Simulation summary

SrTi2F10 (space group C2/c) was studied in r²SCAN, where its formation energy relative to the convex hull equals 20 meV/atom, its cohesive energy per atom equals 5.32 eV atom⁻¹ and its calculated density equals 3.71 g/cm^3.